DFT results

- LuSc3Ti2Co6 (space group #8): DFT (PBEsol) average distance d_avg from Sc to the 14 nearest atoms 2.843 angstrom, average distance d_avg from Lu to the 14 nearest atoms 2.860 angstrom